DFT results

| Formula | Symmetry | Functional | Result |
|---|---|---|---|
| Y4Ta2Al3C3 | No. 15 | r2SCAN meta-GGA | unit cell volume (Z = 4) 889.4 Å³ |
| BeHg3Te3S | No. 6 | r2SCAN meta-GGA | unit cell volume (8 atoms) 237.4 Å³; volume per atom 29.68 Å³ |
| NiAl7 | Fm-3m | r2SCAN meta-GGA | unit cell volume (Z = 4) 475.8 Å³ |
| AuCd3 | Pm-3m | DFT (PBEsol) | unit-cell volume (4 atoms) 76.89 Å³ |
| K2CaBi2 | P4/mbm | r2SCAN+rVV10 | conventional cell volume (10 atoms) 386.2 Å³ |
| Ca2Zn3Se4Te | No. 44 | PET-MAD-S 1.6+D3(BJ) (machine-learned potential) | unit cell volume (Z = 2) 559.3 Å³; volume per atom 27.97 Å³ |
| strontium hexaferrite (SrM) | - | r2SCAN meta-GGA | conventional cell volume 682.9 Å³; number of atoms in the cell 64 |
| LiNbS3 | No. 161 | MS-B86bl | unit cell volume (hexagonal axes, 30 atoms) 599.7 Å³ |
| Hf4Pt4Zn3Cd | No. 2 | DFT (PBEsol) | conventional cell volume 205.1 Å³; number of formula units Z 1 |
| ZrNb2WC4 | R3m | HSE12s | unit cell volume (hexagonal axes, Z = 3) 267.3 Å³; volume per atom 11.14 Å³ |
| OsIn3 | No. 136 | HSE06 hybrid DFT | unit cell volume (16 atoms) 361.5 Å³ |
| MnTiN2 | No. 33 | HSE06 hybrid DFT | unit cell volume 198.7 Å³; number of formula units Z 4 |
| VNbO4 | Cmmm | MACE-MPA-0 (machine-learned potential) | volume of the conventional unit cell (12 atoms) 139.7 Å³ |
| WCoPt | No. 44 | vdW-DF3-opt2 | volume of the unit cell 82.06 Å³; number of formula units Z 2 |
| In4GaAlSb6 | No. 156 | DFT (PBEsol) | unit cell volume (12 atoms) 392.7 Å³ |
| SrCa2Mg2 | No. 127 | r2SCAN meta-GGA | volume of the conventional unit cell (Z = 2) 352.7 Å³; volume per atom 35.27 Å³ |